DFT results

Within DFT-r2SCAN, Na(C2H5O2N)(NO3) (space group Cc) is found to have an electron–LO-phonon coupling constant α$_{e}$ of 13.6, a hole Fröhlich coupling constant of 13.2 and an effective longitudinal optical phonon frequency of 35 meV.
Within r2SCAN+rVV10, tetragonal Fr$_{2}$K$_{4}$Co$_{2}$O$_{5}$ (space group P4$_{2}$/mnm) is found to have a density ρ of 4.95 g cm⁻³.
Within SCAN+rVV10, tetragonal rutile SnO$_{2}$ is found to have a calculated band gap of 1.7 eV. In experiments on it, the band gap is 3.5 eV (approximate).
Within r2SCAN+rVV10, A7 P is found to have a phonon free energy at 50 K of 49 meV atom⁻¹, a phonon free energy at 100 K of 48 meV atom⁻¹, a phonon free energy at 200 K of 38 meV atom⁻¹, a phonon free energy at 298 K of 19 meV atom⁻¹, a phonon free energy at 600 K of -78 meV atom⁻¹ and a phonon free energy at 1000 K of -265 meV atom⁻¹.
monazite-type NdAsO$_{4}$ was studied in DFT-r2SCAN, where its total (electronic + ionic) dielectric constant equals 12.
Within r2SCAN+U, norrishite (KLiMn$_{2}$Si$_{4}$O$_{12}$) is found to have a bulk modulus of 77 GPa.
Within DFT-HSE06, monoclinic Mg$_{2}$InSbN$_{4}$ (space group Pc) (temperature: 300) is found to have a lattice part of the thermal conductivity parallel to c at 300 K (Boltzmann transport theory, HSE06 hybrid DFT) of 43.00 W/mK.
Free carriers (electrons) in cubic Sr$_{2}$HfZrO$_{6}$ (space group Fm$\bar{3}$m) was studied in HSE06+SOC, where its largest ratio of power factor to scattering time at 300 K equals 9.5 ×10¹⁰ W/(m K² s), its largest ratio of power factor to scattering time at 600 K equals 33 ×10¹⁰ W/(m K² s) and its largest ratio of power factor to scattering time at 900 K equals 65 ×10¹⁰ W/(m K² s).
orthorhombic KH$_{2}$PO$_{4}$ (space group Fdd2) was studied in DFT-r2SCAN (remark: signs depend on the cell's orientation), where its SHG tensor component d$_{32}$ equals 0.49 pm/V, its SHG tensor component d$_{31}$ equals -0.29 pm/V and its SHG tensor component d$_{33}$ equals 0.02 pm/V.
Within r2SCAN+U, monoclinic Sr$_{2}$CoTeO$_{6}$ (space group P2$_{1}$/c) is found to have an energy separation to the next valence band of the same spin of 0.04 eV.
cubic TaCu$_{2}$ (space group Fd$\bar{3}$m) (+1.6% biaxial strain in the (110) plane, other dimensions held) was studied in ADP (force field), where its strain energy per atom equals 10.41 meV atom⁻¹ and its half-trace of the in-plane stress tensor (compression negative) equals 6.590 GPa.
The point defect Va$_\text{Cd}$ in tetragonal AgCd$_{2}$AlO$_{4}$ (space group I$\bar{4}$2m) was studied in DFT-HSE06 (remark: further charges may be stable), where its double acceptor level (-1/-2) above E$_{v}$ equals 0.84 eV and its double acceptor level (-1/-2) below E$_{c}$ equals 0.52 eV.
CdZnTiO4 (space group Cmcm) was studied in DFT-r2SCAN, where its hole mass along the a-axis equals 1.1 m0, its hole mass parallel to the c-axis equals 2.2 m0 and its hole effective mass along b equals 3.0 m0.
tetragonal GaAl$_{4}$As$_{2}$Bi$_{3}$ (space group I$\bar{4}$m2) was studied in DFT-PBEsol, where its bulk modulus equals 51 GPa.
orthorhombic MgCd$_{2}$ZnO$_{4}$ (space group Amm2) was studied in DFT-r2SCAN, where its ΔH$_{f}$ equals -1.7 eV atom⁻¹.
hexagonal Fe$_{2}$(SeO$_{3}$)$_{3}$ (space group P6$_{3}$/m) was studied in r2SCAN+U, where its phonon free energy at 50 K equals 68 meV atom⁻¹, its phonon free energy at 100 K equals 66 meV atom⁻¹, its phonon free energy at 200 K equals 55 meV atom⁻¹, its phonon free energy at 298 K equals 37 meV atom⁻¹, its phonon free energy at 600 K equals -53 meV atom⁻¹ and its phonon free energy at 1000 K equals -228 meV atom⁻¹.
As on Si's site next to Se on Si's site in diamond cubic Si (space group Fd-3m) was studied in DFT-HSE06, where its μ$_{spin}$(q = +1) equals 0 μ_B and its μ$_{spin}$(q = 0) equals 1 μ_B.
Within DFT-r2SCAN, the (021) surface of Ti2NbSi (space group Cmcm) is found to have a WF of 4.0 eV.
Within DFT-r2SCAN, orthorhombic V$_{6}$MoRu$_{5}$ (space group Cmmm) is found to have a C$_{44}$ of 107 GPa, a C$_{55}$ of 103 GPa and a C$_{66}$ of 129 GPa.
hexagonal YCuP (space group P$\bar{6}$m2) was studied in DFT-r2SCAN, where its color coordinate L* equals 76, its CIELAB a* equals -2, its CIE 1976 b* coordinate equals 6 and its CIELAB chroma equals 7.
Within DFT-r2SCAN, orthorhombic La$_{3}$Ag$_{2}$In$_{9}$ (space group Immm) is found to have a resistivity–mean free path product along the worst axis of 35.0 ×10⁻¹⁶ Ω m².
Within r2SCAN with HSE06 band edges, Ta$_{5}$Si$_{3}$/SiGe (001) is found to have an n-type barrier height of 0.68 eV and a p-type barrier height of 0.36 eV.
Within r2SCAN+rVV10, rhombohedral InSbSe$_{2}$ (space group R$\bar{3}$m) (remark: may be too low, without LO-TO splitting) is found to have an upper limit of the phonon spectrum of 174 cm-1.
monoclinic Al$_{2}$Ge$_{2}$O$_{7}$ (space group C2/c) was studied in DFT-HSE06, where its calculated band gap equals 5.6 eV.
Within DFT-HSE06, a (111) slab of orthorhombic NaIO$_{2}$F$_{2}$ (space group Cmcm) (terminated by a half layer of NaF$_{2}$ over O, from the bulk band edges) is found to have an E$_{vac}$ − E$_{VBM}$ of 8.3 eV.
Mg on Na's site in Na4AgF5 (space group Immm) (site 4i at 0 0 0.2, in the growth that favours it most) was studied in r2SCAN with HSE06 band edges (remark: further charges may be stable), where its formation energy for E$_{F}$ in the middle of the band gap equals 1.93 eV.
tetragonal Rb$_{2}$MgSnSe$_{4}$ (space group I$\bar{4}$2m) was studied in r2SCAN+rVV10, where its magnitude of C$_{Q}$(Mg) equals 3.94 MHz, its highest zero-field quadrupole resonance frequency of the Mg nuclei equals 1.18 MHz, its principal component of the electric field gradient at the tin site equals -3.68 ×10²¹ V/m², its EFG asymmetry parameter η at the Sn site equals 0.00, its principal component of the electric field gradient at the selenium site equals 31.5 ×10²¹ V/m² and its EFG asymmetry parameter η at the Se site equals 0.26.
Within HSE06+SOC, Mg0.125Zn0.875O/ZnO on ZnO(0001) (remark: this method failed a lab check: barrier for holes) is found to have a valence band offset of Mg$_{0.125}$Zn$_{0.875}$O with respect to ZnO of -0.093 eV.
Within DFT-HSE06, Ti3TaC3 (space group Cmcm) (+1.6% biaxial strain in the (010) plane) is found to have a calculated band gap of 0.0 eV.
Within DFT-r2SCAN, tetragonal YAgGa$_{3}$ (space group I$\bar{4}$m2) is found to have a partial DOS of Y 4d states at E$_{F}$ per eV and Y atom of 0.41, a partial DOS of Ag 4d states at E$_{F}$ per eV and Ag atom of 0.044, a partial DOS of Ga 4s states at E$_{F}$ per eV and Ga atom of 0.013 and a partial DOS of Ga 4p states at E$_{F}$ per eV and Ga atom of 0.14.
Within DFT-r2SCAN, hexagonal Zr$_{5}$CuGe$_{3}$ (space group P6$_{3}$/mcm) is found to have a magnitude of C$_{Q}$(Ge) of 23.7 MHz and a highest zero-field quadrupole resonance frequency of the Ge nuclei of 3.78 MHz.
Within DFT-r2SCAN, Ag4Au5In (space group P4/mmm) is found to have a density of states at the Fermi energy of 0.32 per eV per atom.